| formula | space group | functional | result |
|---|---|---|---|
| iridium indium oxide (IrInO4) | I4_1md | MACE-MPA-0 (machine-learned potential) | cell volume V (Z = 4) 293.7 Å³ |
| Mo5Os4Ir15 | P-3m1 | r²SCAN | conventional cell volume (48 atoms) 687.4 Å³ |